First-principles data

r2SCAN meta-GGA run on RhLa2Si [Amm2, orthorhombic] finished: formation energy per atom = -0.8 eV per atom